Computed values

Calculations on Mg$_{4}$Hg$_{3}$S$_{6}$Se in R3m with GGA-PBEsol yield a unit cell volume (hexagonal axes, Z = 3) of 1019 Å³ and a volume per atom of 24.27 Å³.
Calculations on CoPtPd$_{2}$ in I$\bar{4}$m2 with EAM (force field) yield a volume of the unit cell of 110.6 Å³, a number of formula units Z of 2 and a volume per atom of 13.83 Å³.